crystal  space group  system  method  N binding energy (one added atom) [eV]  relaxation volume Ω_rel of an interstitial nitrogen atom [Å³]  change in total cell magnetisation on addition of one nitrogen atom [μ_B]
TiWCu  P4/nmm, #129  N_{i}  r2SCAN meta-GGA  1.41  8.2  0.00